formula & symmetry & method & result \\
\hline
Tl3CrS3 & P21/m & r2SCAN+rVV10 & mean Cr spin moment together with the spin it induces in its surroundings 3 Bohr magnetons \\
CoAsO$_2$Cl & No. 11 & r2SCAN+U & mean Co spin moment together with the spin it induces in its surroundings 3 Bohr magnetons \\
AgRhAsO$_6$ & No. 163 & DFT (r2SCAN) & mean Ag spin moment together with the spin it induces in its surroundings 0.64 Bohr magnetons; mean Rh spin moment together with the spin it induces in its surroundings 1.3 Bohr magnetons \\
EuNi$_5$ & No. 191 & r2SCAN+U & mean Eu spin moment together with the spin it induces in its surroundings 4.44 Bohr magnetons \\
CuSbO3F & P-1 & r2SCAN+U & mean Cu spin moment together with the spin it induces in its surroundings 1 Bohr magnetons \\
CrVS$_3$ & No. 11 & DFT (r2SCAN) & mean Cr spin moment together with the spin it induces in its surroundings 3 Bohr magnetons; mean V spin moment together with the spin it induces in its surroundings 2 Bohr magnetons \\
Sr2VCl6 & P21/c & r2SCAN+U+rVV10 & mean V spin moment together with the spin it induces in its surroundings 3 Bohr magnetons \\
CsMoCl$_6$ & No. 160 & r2SCAN+U+rVV10 & mean Mo spin moment together with the spin it induces in its surroundings 1 Bohr magnetons \\